Simulation summary

Compound, Symmetry, Method, Result
monoclinic BeLuTlF6, No. 11, r²SCAN, nearest neighbours (Be–F) 1.53 Å; nearest neighbours (Lu–F) 2.20 Å; nearest neighbours (Tl–F) 2.80 Å
Th3PuN6, P-1, r²SCAN, nearest neighbours (Pu–N) 2.09 Å; nearest neighbours (Th–N) 2.36 Å
rhombohedral Sc2GeS, No. 166, r²SCAN, nearest neighbours (Sc–Ge) 2.69 Å; nearest neighbours (Sc–S) 2.69 Å
orthorhombic SnNi5Y12, No. 71, r²SCAN, nearest neighbours (Ni–Ni) 2.45 Å; nearest neighbours (Y–Ni) 2.66 Å; nearest neighbours (Y–Sn) 3.36 Å
Ni2Rh7Ir2, P-1, r²SCAN, nearest neighbours (Ni–Ni) 2.60 Å; nearest neighbours (Ni–Rh) 2.62 Å; nearest neighbours (Rh–Ir) 2.62 Å; nearest neighbours (Rh–Rh) 2.63 Å
monoclinic ZnMg5Cl12, No. 12, r²SCAN+rVV10, nearest neighbours (Zn–Cl) 2.47 Å; nearest neighbours (Mg–Cl) 2.49 Å
monoclinic AuPt2Ca8, No. 8, r²SCAN, nearest neighbours (Ca–Pt) 2.89 Å; nearest neighbours (Ca–Au) 3.10 Å
tetragonal WK2Br6, No. 87, r²SCAN+U+rVV10, nearest neighbours (W–Br) 2.53 Å; nearest neighbours (K–Br) 3.39 Å